Simulation summary

| formula | symmetry | theory | remark | bulk over shear modulus | longitudinal sound speed [km/s] | transverse sound speed [km/s] | mean sound speed [km/s] | Debye temperature [K] | minimum lattice thermal conductivity [W/(m K)] |
|---|---|---|---|---|---|---|---|---|---|
| orthorhombic Hf2CoNi | Amm2 | r²SCAN | metallic, and in good metals electrons carry most of the heat | 3.68 | 4.14 | 1.85 | 2.09 | 248 | 0.69 |
| tetragonal VAu2Zn | P4/mmm | r²SCAN | metallic, and in good metals electrons carry most of the heat | 2.89 | 3.90 | 1.90 | 2.13 | 252 | 0.68 |